Formula  Symmetry  System  Functional  Electronic heat capacity coefficient γ [mJ/(mol K²)]
V3CP  Cmcm  -0.5% biaxial strain in the (001) plane  PBEsol+DMFT  11.140
Ti2TaNbC3  Cm  -  PBEsol+DMFT  5.348